Simulation summary

CoInSn4 (C2/c) by r2SCAN => energy above hull 119 meV/atom, cohesive energy 3.25 eV/atom, states at Fermi level 0.42 per eV per atom, unenhanced Sommerfeld coefficient 5.94 mJ/(mol K²), density 7.55 g/cm³, formation energy with spin-orbit coupling 0.120 eV/atom